Simulation summary

Task: estimate the DFT-r2SCAN result for Rh₈Sn₂Ti (Immm).
Answer: mean Bader basin volume V_Bader of Ti 8.8 Å3, mean Bader basin volume V_Bader of Rh 16.2 Å3 and mean Bader basin volume V_Bader of Sn 17.0 Å3

Task: estimate the r2SCAN with spin–orbit coupling result for MoSe₄Te₂W₂ (P3m1).
Answer: valence-band spin splitting 190 meV and spin-orbit-induced spin splitting in the conduction band 0.00 meV

Task: estimate the DFT-r2SCAN result for La4FeOS6 (P63mc).
Answer: effective mass of electrons 6.40 mₑ

Q: What does DFT-r2SCAN give for the (101) surface plane of P₄SiSnZn₂ (I-4) (P-terminated, with Zn beneath, from the bulk band edges)?
A: The surface electron affinity is 4.04 eV.

Q: What does r2SCAN+U+rVV10 give for KMgTiCl6 (C2/c)?
A: The Curie–Weiss temperature is 0.27 K.

Task: estimate the DFT-r2SCAN result for AlPt₂V (P4/mmm).
Answer: average spin moment per V atom including induced moments 2.08 μB

Task: estimate the DFT-r2SCAN result for BiF₄Na (P4/mmm).
Answer: ΔE_hull 15 meV per atom, cohesion energy 3.89 eV/atom, volumetric mass density 6.01 g cm⁻³ and formation enthalpy with spin-orbit coupling -2.645 eV/atom

Task: estimate the r2SCAN+rVV10 result for BaCFe (P4/nmm).
Answer: carbon electric field gradient (V_zz) 1.37 ×10²¹ V/m² and η of the EFG at C 0.00

Task: estimate the r2SCAN+rVV10 result for CH14CoN11O7 (I41md).
Answer: shortest O–H distance 0.97 angstrom, shortest N–H distance 1.02 angstrom, shortest O–N distance 1.23 angstrom, nearest-neighbour spacing d(N–N) 1.32 angstrom, shortest C–N distance 1.33 angstrom and shortest Co–N distance 1.92 angstrom

Task: estimate the r2SCAN+U result for CrF₆Si (P-1).
Answer: elastic modulus c11 65.3 GPa, elastic modulus c12 -4.0 GPa, elastic modulus c13 26.6 GPa, elastic modulus c22 50.8 GPa, elastic modulus c23 27.5 GPa and elastic modulus c33 90.9 GPa

Q: What does DFT-r2SCAN give for Ge₄La₃Pd₂Pt₂ (Immm)?
A: The ratio of absorption cross-section to particle volume for a small sphere suspended in water at wavelengths of 400 to 700 nm is 18 μm²/μm³ and the ratio of absorption cross-section to particle volume for a small sphere suspended in water at wavelengths of 700 to 1350 nm is 8.4 μm²/μm³.

Q: What does r2SCAN with HSE06 band edges give for Ni on Hf's site in Hf2(CN2)N2 (P-3m1)?
A: The free-to-bound emission linewidth at 300 K (electron capture in charge state -1) is 0.50 eV.